SiTe2 (space group I4/mcm) (at 3 GPa) was studied in BEEF-vdW, where its electronic density of states near the Fermi level (within about 0.2 eV) equals 0.410 states/eV per atom.
Within r²SCAN, CuAlTeSe (space group I212121) is found to have an elastic constant C11 of 84.1 GPa, an elastic constant C12 of 48.7 GPa, an elastic constant C13 of 50.6 GPa, an elastic constant C22 of 88.5 GPa, an elastic constant C23 of 51.0 GPa and an elastic constant C33 of 87.0 GPa.
SrRhP (space group P213) was studied in r²SCAN, where its optical reflectivity R at 450 nm equals 46 %, its optical reflectivity R at 550 nm equals 50 %, its optical reflectivity R at 633 nm equals 48 % and its optical reflectivity R at 650 nm equals 47 %.
Sn2S3Se (space group C2/m) was studied in PET-MAD-S 1.6+D3(BJ) (machine-learned potential), where its V/N equals 23.8 A^3/atom.
Within PBEsol, ZnSnSe3 (space group R-3) is found to have a lowest ω_opt(Γ) (< 0 if imaginary) of 48.22 cm⁻¹.
Within HSE06, Cd2SiO4 (space group Fddd) is found to have a theoretical direct gap Eg^dir of 3.32 eV and a theoretical electronic band gap Eg with SOC included of 3.21 eV.
N-type carriers in InGa2As3 (space group Cc) was studied in HSE06 + SOC, where its (S²σ/τ)_max at T = 600 K subject to abs(S) ≥ 100 μV/K equals 2.4 ×10¹⁰ W/(m K² s).
CeCoGa (space group Pnma) was studied in r²SCAN, where its theoretical energy gap equals 0.00 eV.